* MgO (space group Fm-3m), Al on Mg's site next to Li on Mg's site: DFT-HSE06 pair binding energy for Al_Mg (q = +1) + Li_Mg (q = 0) ⇌ (Al_Mg-Li_Mg) (q = +1) (energy released on pairing) 0.12 eV, pair binding energy for Al_Mg (q = +1) + Li_Mg (q = -1) ⇌ (Al_Mg-Li_Mg) (q = 0) (energy released on pairing) 0.43 eV
* zinc-blende SiGe, B–O defect pair (B_Ge–O_i), ordered alloy structure: DFT-HSE06 pair binding energy for B_Ge (q = -1) + O_i (q = 0) ⇌ (B_Ge-O_i) (q = -1) (energy released on pairing) 0.81 eV
* hafnium(IV) silicate (space group I41/amd, tetragonal), La–H defect pair (La_Hf–H_i): PBE0 pair binding energy for La_Hf (q = +1) + H_i (q = +1) ⇌ (La_Hf-H_i) (q = +2) (energy released on pairing) 0.14 eV, pair binding energy for La_Hf (q = 0) + H_i (q = +1) ⇌ (La_Hf-H_i) (q = +1) (energy released on pairing) 0.27 eV, pair binding energy for La_Hf (q = -1) + H_i (q = +1) ⇌ (La_Hf-H_i) (q = 0) (energy released on pairing) 0.51 eV, pair binding energy for La_Hf (q = -1) + H_i (q = -1) ⇌ (La_Hf-H_i) (q = -2) (energy released on pairing) -0.06 eV
* zinc-blende GaP (space group F-43m), S on P's site next to a vacancy of P: DFT-HSE06 (remark: S_P–v_P can rearrange into a lower defect; v_P can rearrange into a lower defect) pair binding energy for S_P (q = +1) + V_P (q = +1) ⇌ (S_P-V_P) (q = +2) (energy released on pairing) -0.13 eV
* zinc-blende ZnSe (space group F-43m), Al on Zn's site next to Al on Zn's site: DFT-HSE06 pair binding energy for EF at the VBM (energy released on pairing) -0.41 eV, pair binding energy for EF at midgap (energy released on pairing) -0.41 eV, pair binding energy for EF at the CBM (energy released on pairing) -0.41 eV, pair binding energy for neutral pair from neutral constituents (energy released on pairing) -0.41 eV
* bixbyite indium sesquioxide, Mg–N defect pair (MgIn–NO): DFT-r2SCAN (remark: the host may rearrange around Mg_In–N_O(+4)) pair binding energy for Mg_In (q = 0) + N_O (q = +4) ⇌ (Mg_In-N_O) (q = +4) (energy released on pairing) 2.11 eV
* wurtzite gallium mononitride, In–Ga defect pair (In_Ga–Ga_i): DFT-HSE06 pair binding energy for In_Ga (q = 0) + Ga_i (q = +3) ⇌ (In_Ga-Ga_i) (q = +3) (energy released on pairing) 0.18 eV, pair binding energy for In_Ga (q = 0) + Ga_i (q = +1) ⇌ (In_Ga-Ga_i) (q = +1) (energy released on pairing) 0.16 eV
* zinc-blende gallium monoarsenide, Te–vacancy defect pair (TeAs–VAs): DFT-HSE06 (remark: Te_As–v_As can rearrange into a lower defect; v_As can rearrange into a lower defect) pair binding energy for Te_As (q = +1) + V_As (q = +1) ⇌ (Te_As-V_As) (q = +2) (energy released on pairing) 0.10 eV
* rutile SnO2 (space group P42/mnm), Sb on Sn's site next to a vacancy of O: PBE0 pair binding energy for Sb_Sn (q = +1) + V_O (q = +2) ⇌ (Sb_Sn-V_O) (q = +3) (energy released on pairing) -1.02 eV, pair binding energy for Sb_Sn (q = +1) + V_O (q = 0) ⇌ (Sb_Sn-V_O) (q = +1) (energy released on pairing) 0.65 eV
* alpha-quartz silicon(IV) oxide, C–Ge defect pair (CSi–GeSi): DFT-HSE06 pair binding energy for neutral pair from neutral constituents (energy released on pairing) 0.20 eV
* sapphire (aluminium oxide), F–O defect pair (F_O–O_i): PBE0 (remark: the host may rearrange around F_O–O_i(+2)) pair binding energy for F_O (q = +1) + O_i (q = +1) ⇌ (F_O-O_i) (q = +2) (energy released on pairing) 0.09 eV
* hafnium zirconate (space group Pc, monoclinic), Sr–Y defect pair (SrHf–YHf), ordered alloy structure: PBE0 pair binding energy for Sr_Hf (q = 0) + Y_Hf (q = -1) ⇌ (Sr_Hf-Y_Hf) (q = -1) (energy released on pairing) 0.18 eV, pair binding energy for Sr_Hf (q = -2) + Y_Hf (q = -1) ⇌ (Sr_Hf-Y_Hf) (q = -3) (energy released on pairing) -0.36 eV
* rhombohedral lanthanum aluminum oxide, N–Sr defect pair (NO–SrLa): PBE0 (remark: the host may rearrange around N_O–Sr_La(+1); the host may rearrange around N_O(+2)) pair binding energy for N_O (q = +2) + Sr_La (q = -1) ⇌ (N_O-Sr_La) (q = +1) (energy released on pairing) 0.45 eV
* monoclinic zirconium oxide, Hf–vacancy defect pair (HfZr–VO): DFT-HSE06 pair binding energy for Fermi level at the host's own trapped hole's level (energy released on pairing) 0.01 eV, pair binding energy for EF at midgap (energy released on pairing) 0.01 eV, pair binding energy for EF at the CBM (energy released on pairing) -0.04 eV, pair binding energy for neutral pair from neutral constituents (energy released on pairing) -0.03 eV
* indium gallium zinc oxide (space group P2/m, monoclinic), N–vacancy defect pair (NO–VGa), ordered alloy structure: DFT-HSE06 (remark: the host may rearrange around N_O–v_Ga(+1); the host may rearrange around v_Ga(0); v_Ga can rearrange into a lower defect) pair binding energy for N_O (q = +1) + V_Ga (q = 0) ⇌ (N_O-V_Ga) (q = +1) (energy released on pairing) 5.26 eV
* diamond-cubic germanium, C–F defect pair (C_Ge–F_i): DFT-r2SCAN pair binding energy for C_Ge (q = 0) + F_i (q = +1) ⇌ (C_Ge-F_i) (q = +1) (energy released on pairing) 0.41 eV, pair binding energy for C_Ge (q = 0) + F_i (q = -1) ⇌ (C_Ge-F_i) (q = -1) (energy released on pairing) 0.15 eV
* β-gallia (space group C2/m, monoclinic), Al–Ga defect pair (Al_Ga–Ga_i): DFT-r2SCAN pair binding energy for Al_Ga (q = 0) + Ga_i (q = +3) ⇌ (Al_Ga-Ga_i) (q = +3) (energy released on pairing) 0.10 eV, pair binding energy for Al_Ga (q = 0) + Ga_i (q = +1) ⇌ (Al_Ga-Ga_i) (q = +1) (energy released on pairing) -0.03 eV
* 4H-carborundum, Al–Si defect pair (AlSi–SiC): DFT-HSE06 (remark: Al_Si–Si_C(+5) may not be converged) pair binding energy for Al_Si (q = 0) + Si_C (q = +1) + 4 h⁺ ⇌ (Al_Si-Si_C) (q = +5) (energy released on pairing) 1.68 eV
* monoclinic HfO2 (space group P21/c), La on Hf's site next to Sr on Hf's site: DFT-HSE06 (remark: the host may rearrange around La_Hf–Sr_Hf(0); the host may rearrange around La_Hf(+2); the host may rearrange around Sr_Hf(+2)) pair binding energy for Fermi level at the host's own trapped hole's level (energy released on pairing) -0.39 eV
* β-trisilicon tetranitride, C–O defect pair (C_Si–O_i): DFT-r2SCAN (remark: C_Si–O_i(-4) can rearrange into a lower defect; some electrons of C_Si–O_i(-4) may be the host's own; C_Si–O_i(-4) may not be converged; C_Si–O_i can rearrange into a lower defect; the host may rearrange around O_i(-2)) pair binding energy for C_Si (q = -2) + O_i (q = -2) ⇌ (C_Si-O_i) (q = -4) (energy released on pairing) -0.74 eV
* wurtzite ZnO (space group P63mc), N on O's site next to interstitial Li: DFT-r2SCAN (remark: N_O–Li_i(+4) may not be converged; the host may rearrange around N_O(+3)) pair binding energy for N_O (q = +3) + Li_i (q = +1) ⇌ (N_O-Li_i) (q = +4) (energy released on pairing) -0.98 eV
* cubic gallium(III) antimonide, Si–Te defect pair (SiSb–TeSb): DFT-r2SCAN pair binding energy for Si_Sb (q = -1) + Te_Sb (q = +1) ⇌ (Si_Sb-Te_Sb) (q = 0) (energy released on pairing) 0.22 eV
* zinc-blende cadmium(II) telluride, Ag–In defect pair (AgCd–InCd): DFT-HSE06 pair binding energy for Ag_Cd (q = -1) + In_Cd (q = +1) ⇌ (Ag_Cd-In_Cd) (q = 0) (energy released on pairing) 0.32 eV
* alpha-SnO (space group P4/nmm), N on O's site next to interstitial H: DFT-HSE06 pair binding energy for EF at the VBM (energy released on pairing) 0.76 eV, pair binding energy for EF at midgap (energy released on pairing) 0.76 eV, pair binding energy for EF at the CBM (energy released on pairing) 0.76 eV, pair binding energy for neutral pair from neutral constituents (energy released on pairing) 1.38 eV